Simulation summary

| formula | case | functional | electronic heat capacity coefficient γ [mJ/(mol K²)] |
|---|---|---|---|
| orthorhombic Ti$_3$Sn | (010) facet, 15.6 Å film | PBEsol+DMFT | 13.900 |